First-principles data

Q: What does r²SCAN give for orthorhombic Al<sub>4</sub>Ru<sub>6</sub>TiW (space group Pmma, #51) (superlattice with 2/2 periodicity)?
A: The W–neighbour distance averaged over the 8 closest atoms is 2.610 Å.